Computed values

Ba2 In1 N1 Rh1 (space group P4/mmm, tetragonal) was studied in r²SCAN+rVV10, where its volume dependence of the magnetic moment, ∂ln m/∂ln V equals 5.53 and its bulk modulus (K) equals 50.3 GPa.